compound	symmetry	theory	result
Sr3Ti2RuO9	P-3m1	r2SCAN	% change in a per 1% change in cell volume 0.33; percentage lattice strain Δc/c at 1% volume dilatation 0.33
PrRu2P2	I4/mmm	r2SCAN	% change in a per 1% change in cell volume 0.11; percentage lattice strain Δc/c at 1% volume dilatation 0.78
Th$_{2}$B$_{2}$C$_{3}$	Pnnm	r2SCAN	% change in a per 1% change in cell volume 0.28; axial strain ε$_{b}$ (%) at a volume strain of 1% 0.26; percentage lattice strain Δc/c at 1% volume dilatation 0.45
BaBi$_{2}$O$_{6}$	P-31m	r2SCAN	% change in a per 1% change in cell volume 0.16; percentage lattice strain Δc/c at 1% volume dilatation 0.67